First-principles data

According to r2SCAN, HgZn3(CO3)4 (R32) has a distance to the next valence band of 0.12 eV.
According to r2SCAN+rVV10, Rb2(OH)I (P21/m) has a distance to the next valence band of 0.06 eV.
At the r2SCAN+rVV10 level, Fr2Sr2BiSb (P4mm) shows a distance to the next valence band of 0.00 eV.
According to r2SCAN+rVV10, CsRbCa2P2 (P4mm) has a distance to the next valence band of 0.12 eV.
According to r2SCAN+rVV10, C26H39Cl2N2O4Sc (C2) has a distance to the next valence band of 0.18 eV.
According to r2SCAN, BaZrN2 (I-42d) has a distance to the next valence band of 0.00 eV.
According to r2SCAN+rVV10, PrAsTe (Pnma) has a distance to the next valence band of 0.00 eV.
At the r2SCAN+rVV10 level, CsAgBrCl (P4/nmm) shows a distance to the next valence band of 0.00 eV.
At the r2SCAN+rVV10 level, CdSbO2F (P21/m) shows a distance to the next valence band of 1.39 eV.
According to r2SCAN+rVV10, Na2NdAcTe4 (P2/m) has a distance to the next valence band of 0.00 eV.
According to r2SCAN, NbSb3O8 (Pc) has a distance to the next valence band of 0.00 eV.
At the r2SCAN level, Tl4Si5O12 (C2/c) shows a distance to the next valence band of 0.06 eV.